Simulation summary

Compound, Space group, Method, Remark, C11 [GPa], C12 [GPa], C13 [GPa], C33 [GPa], C44 [GPa], C66 [GPa]
Zn14GaAl, "P4/mmm, No. 123", DFT-r2SCAN, elastically unstable, 91.9, 108, 58.6, 142, -3.6, 44.3